Crystal	Symmetry	Functional	Result
Mg<sub>3</sub>O<sub>4</sub>Zn	Pm-3m	DFT (PBE)	cell volume V (8 atoms) 78.00 Å³
CCrTi<sub>3</sub>	Pm-3m	r2SCAN meta-GGA	volume of the conventional unit cell (Z = 1) 74.20 Å³